{"formula": "Co2N (dicobalt nitride)", "sg": "Pnnm", "xc": "PBEsol+DMFT", "electronic heat capacity coefficient [mJ/(mol K²)]": 14.742}
{"formula": "Fe2Co2Al3Si", "sg": "P4/mmm", "case": "uniaxially strained by +1% along [001]", "xc": "PBEsol+DMFT", "electronic heat capacity coefficient [mJ/(mol K²)]": 30.144}
{"formula": "Ti2Mo2N3", "sg": "I4/mmm", "xc": "PBEsol+DMFT", "electronic heat capacity coefficient [mJ/(mol K²)]": 7.294}
{"formula": "PdB", "sg": "Cmcm", "xc": "PBEsol+DMFT", "electronic heat capacity coefficient [mJ/(mol K²)]": 1.632}
{"formula": "Nb2PtNi", "sg": "I4/mmm", "xc": "PBEsol+DMFT", "electronic heat capacity coefficient [mJ/(mol K²)]": 9.004}
{"formula": "Pt4NiAl2Ge3", "sg": "Amm2", "xc": "PBEsol+DMFT", "electronic heat capacity coefficient [mJ/(mol K²)]": 8.63}
{"formula": "Mg2TiAl", "sg": "F222", "xc": "PBEsol+DMFT", "electronic heat capacity coefficient [mJ/(mol K²)]": 17.144}
{"formula": "Ca2CuF8", "sg": "C2/m", "xc": "PBEsol+DMFT", "electronic heat capacity coefficient [mJ/(mol K²)]": 43.13}
{"formula": "HfRuCoAl", "sg": "F-43m", "xc": "PBEsol+DMFT", "electronic heat capacity coefficient [mJ/(mol K²)]": 0.660}
{"formula": "Fe5B2Si", "sg": "I4/mcm", "case": "uniaxially strained by +2.4% along [100]", "xc": "PBEsol+DMFT", "electronic heat capacity coefficient [mJ/(mol K²)]": 97.68}
{"formula": "Mo2Fe", "sg": "Fmmm", "xc": "PBEsol+DMFT", "remark": "doubtful: the cells may differ in a second way, such as a distortion that only some of them made, so their differences needn't come from the stated change", "electronic heat capacity coefficient [mJ/(mol K²)]": 10.263}
{"formula": "Hf3Pt2CoAl3", "sg": "P-62m", "xc": "PBEsol+DMFT", "electronic heat capacity coefficient [mJ/(mol K²)]": 14.571}
{"formula": "LaCuO3", "sg": "R-3c", "xc": "PBEsol+DMFT", "electronic heat capacity coefficient [mJ/(mol K²)]": 3.705}
{"formula": "NbTe3", "sg": "P21/m", "xc": "PBEsol+DMFT", "electronic heat capacity coefficient [mJ/(mol K²)]": 4.004}
{"formula": "NiAu2Zn", "sg": "P4mm", "xc": "PBEsol+DMFT", "electronic heat capacity coefficient [mJ/(mol K²)]": 5.596}
{"formula": "TiTa7", "sg": "P4/mmm", "case": "with the lattice vectors of TiMo7", "xc": "PBEsol+DMFT", "electronic heat capacity coefficient [mJ/(mol K²)]": 27.288}
{"formula": "FeMn4", "sg": "I4/m", "case": "12 GPa", "xc": "PBEsol+DMFT", "electronic heat capacity coefficient [mJ/(mol K²)]": 30.460}
{"formula": "Zr2Mn3Ga", "sg": "R-3m", "case": "at 5 GPa", "xc": "PBEsol+DMFT", "electronic heat capacity coefficient [mJ/(mol K²)]": 23.892}
{"formula": "CuPtCo2O4", "sg": "P2/c", "case": "6 GPa", "xc": "PBEsol+DMFT", "electronic heat capacity coefficient [mJ/(mol K²)]": 3.848}
{"formula": "Pd3Cd", "sg": "Pm-3m", "xc": "PBEsol+DMFT", "electronic heat capacity coefficient [mJ/(mol K²)]": 6.560}
{"formula": "HfNi2P2", "sg": "P-3m1", "case": "with the lattice vectors of TaNi2P2", "xc": "PBEsol+DMFT", "electronic heat capacity coefficient [mJ/(mol K²)]": 9.350}
{"formula": "RhCo6", "sg": "C2/m", "xc": "PBEsol+DMFT", "electronic heat capacity coefficient [mJ/(mol K²)]": 97.09}
{"formula": "Nb2TiSiC4", "sg": "P3m1", "xc": "PBEsol+DMFT", "electronic heat capacity coefficient [mJ/(mol K²)]": 11.072}
{"formula": "CoNi3", "sg": "I4/mmm", "xc": "PBEsol+DMFT", "electronic heat capacity coefficient [mJ/(mol K²)]": 96.88}
{"formula": "RuIrCuAl", "sg": "P4mm", "case": "(110) surface, 10.1 Å film", "xc": "PBEsol+DMFT", "electronic heat capacity coefficient [mJ/(mol K²)]": 7.908}
{"formula": "TaRh", "sg": "P4/mmm", "xc": "PBEsol+DMFT", "electronic heat capacity coefficient [mJ/(mol K²)]": 3.600}
{"formula": "NbW3Co8", "sg": "P-4m2", "xc": "PBEsol+DMFT", "electronic heat capacity coefficient [mJ/(mol K²)]": 73.96}
{"formula": "Ni8As2P", "sg": "C2/m", "xc": "PBEsol+DMFT", "electronic heat capacity coefficient [mJ/(mol K²)]": 14.27}
{"formula": "CoAu3Ni3", "sg": "Imm2", "xc": "PBEsol+DMFT", "electronic heat capacity coefficient [mJ/(mol K²)]": 86.73}
{"formula": "Y2CoNiB2N2", "sg": "P-4m2", "xc": "PBEsol+DMFT", "electronic heat capacity coefficient [mJ/(mol K²)]": 8.472}
{"formula": "VSe2 (vanadium diselenide)", "sg": "P63mc", "xc": "PBEsol+DMFT", "electronic heat capacity coefficient [mJ/(mol K²)]": 13.173}
{"formula": "Zr6FeSb2", "sg": "P-62m", "xc": "PBEsol+DMFT", "electronic heat capacity coefficient [mJ/(mol K²)]": 26.451}